Calculations on Ta4Mo3Ir in Pmmm with DFT-r2SCAN yield a cell volume V of 131.6 Å³ and a number of formula units Z of 1.

Calculations on KLaO2 in R-3m with LAK yield a cell volume V (hexagonal axes) of 227.1 Å³ and a number of formula units Z of 3.

With rev-vdW-DF2, we obtain for Be2B3C2N7 in P1 a cell volume V (Z = 1) of 125.9 Å³.

Calculations on Cs5Ga3Se7 in C2/m with r2SCAN+rVV10 yield a cell volume V of 2120 Å³ and a number of formula units Z of 4.

With rVV10, we obtain for C4Cl3CoO4Pb in R3 a cell volume V (hexagonal axes) of 779.6 Å³, a number of atoms in the cell of 39 and a volume per atom of 19.99 Å³.

With PET-OMat-S+D3(BJ) (machine-learned potential), we obtain for ordered In0.25Al0.75As in Fmm2 a cell volume V of 769.1 Å³ and a number of atoms in the cell of 32.

Calculations on BaSrZnAsSb in Pm with DFT-r2SCAN yield a cell volume V of 332.9 Å³ and a number of formula units Z of 2.

With MACE-MPA-0 (machine-learned potential), we obtain for Ca2BiNbO6 in C2/m a cell volume V of 288.8 Å³ and a number of formula units Z of 2.

With DFT-r2SCAN, we obtain for Cr5Ge in I4/mmm a cell volume V (24 atoms) of 314.6 Å³.

With DFT-PBEsol, we obtain for AlPb2NbO6 in Pmm2 a cell volume V (Z = 1) of 121.6 Å³ and a volume per atom of 12.16 Å³.

With MS2, we obtain for zinc blende carborundum a cell volume V of 82.43 Å³ and a number of formula units Z of 4.

Calculations on CaHfN2 in R-3m with PET-OMAD-S (machine-learned potential) yield a cell volume V (hexagonal axes, 12 atoms) of 152.5 Å³.

With DFT-r2SCAN, we obtain for Mo3Pd2N in P4_132 a cell volume V (Z = 4) of 317.7 Å³ and a volume per atom of 13.24 Å³.

Calculations on NaAgO2 in Cmcm with r2SCAN+rVV10 yield a cell volume V of 222.6 Å³ and a number of atoms in the cell of 16.

Calculations on Rb2HgTe2 in Ibam with DFT-PBE yield a cell volume V of 875.4 Å³ and a number of formula units Z of 4.

Calculations on La17ScZn17GeSi18 in Pmm2 with DFT-r2SCAN yield a cell volume V (54 atoms) of 1203 Å³.

Calculations on Co2PdNi in P21/m with EAM (force field) yield a cell volume V (8 atoms) of 97.21 Å³ and a volume per atom of 12.15 Å³.

With DFT-PBEsol, we obtain for Tl2CdSiS4 in I-42m a cell volume V of 378.0 Å³ and a number of formula units Z of 2.

With DFT-r2SCAN, we obtain for Mg2As2O7·2H2O in P2_1/c a cell volume V of 697.7 Å³, a number of atoms in the cell of 68 and a volume per atom of 10.26 Å³.

Calculations on SrAg2SnO4 in I4/mmm with DFT-r2SCAN yield a cell volume V (16 atoms) of 228.6 Å³ and a volume per atom of 14.29 Å³.

Calculations on bismuth orthoarsenate in Cmcm with DFT-r2SCAN yield a cell volume V of 353.3 Å³, a number of atoms in the cell of 24 and a volume per atom of 14.72 Å³.

Calculations on Sc2ZrPdPt2 in C2/c with PET-OMat-S (machine-learned potential) yield a cell volume V (24 atoms) of 458.0 Å³ and a volume per atom of 19.09 Å³.

Calculations on Co2Ag3Cu11 in P3m1 with EAM (force field) yield a cell volume V of 208.6 Å³, a number of formula units Z of 1 and a volume per atom of 13.03 Å³.

With PBE+U, we obtain for Sr2MnF6 in Cmce a cell volume V (36 atoms) of 526.7 Å³.

Calculations on Mg2CrV6O12 in Cc with DFT-HSE06 yield a cell volume V (84 atoms) of 900.5 Å³ and a volume per atom of 10.72 Å³.

Calculations on MoCo2Al in Fm-3m with DFT (LDA) yield a cell volume V (16 atoms) of 190.9 Å³.

With DFT-r2SCAN, we obtain for BaLa3Ga5Si in Amm2 a cell volume V (20 atoms) of 532.6 Å³ and a volume per atom of 26.63 Å³.

With rev-vdW-DF2, we obtain for SnBiSbTe4 in R3m a cell volume V (hexagonal axes) of 700.4 Å³, a number of formula units Z of 3 and a volume per atom of 33.35 Å³.

Calculations on copper(II) titanate in P-1 with HSEsol yield a cell volume V of 102.0 Å³, a number of formula units Z of 2 and a volume per atom of 10.20 Å³.

Calculations on LiNiSb in R-3m with DFT-r2SCAN yield a cell volume V (hexagonal axes) of 306.7 Å³ and a number of formula units Z of 6.

With DFT-PBEsol, we obtain for Nb2V2CN3 in Cmmm a cell volume V of 155.7 Å³ and a number of atoms in the cell of 16.

Calculations on AlN in F-43m with DFT-PBE yield a cell volume V (Z = 4) of 85.34 Å³ and a volume per atom of 10.67 Å³.